crystal, space group, functional, B0 [GPa]
Ru5CuSi4, P4/mmm, DFT-r2SCAN, 256
MnCoRuSn, F-43m, DFT-r2SCAN, 167
Ta3Ru2Rh, P4/mmm, DFT-r2SCAN, 260
Ru2Rh3Al5, P4/mmm, MACE-MPA-0 (machine-learned potential), 202